Simulation summary

At the PET-OMAD-S (machine-learned potential) level, Ge4Sn (C2/m) shows a unit cell volume (20 atoms) of 500.2 Å³.
According to vdW-DF2, MoB (I41/amd) has a unit cell volume (Z = 8) of 174.4 Å³ and a volume per atom of 10.90 Å³.
At the PET-OMat-S (machine-learned potential) level, TaCo2Ag (P4/mmm) shows a unit cell volume of 54.63 Å³ and a number of atoms in the cell of 4.
At the PBEsol level, chalcopyrite CdGeP2 (I-42d) shows a unit cell volume (Z = 4) of 353.9 Å³ and a volume per atom of 22.12 Å³.
According to LDA, Rh (I4/mmm) has a unit cell volume (2 atoms) of 27.24 Å³ and a volume per atom of 13.62 Å³.
According to HSE12s, Sc4ZrZn5 (P4/mmm) has a unit cell volume (10 atoms) of 189.6 Å³.
At the HSE06 level, Y2CoNi (P4/mmm) shows a unit cell volume of 81.09 Å³ and a number of atoms in the cell of 4.
At the PBEsol level, K2UO4 (I4/mmm) shows a unit cell volume (14 atoms) of 245.6 Å³.
According to SevenNet-0 (machine-learned potential), Cd5SeTe4 (R-3m) has a unit cell volume (hexagonal axes) of 836.9 Å³, a number of formula units Z of 3 and a volume per atom of 27.90 Å³.
According to PBEsol, WMo2C3 (Cm) has a unit cell volume (Z = 2) of 122.4 Å³.
At the r2SCAN level, HgZnS2 (Cm) shows a unit cell volume of 360.2 Å³ and a number of formula units Z of 4.
At the LDA level, LiThCuP2 (Pnma) shows a unit cell volume of 334.4 Å³, a number of formula units Z of 4 and a volume per atom of 16.72 Å³.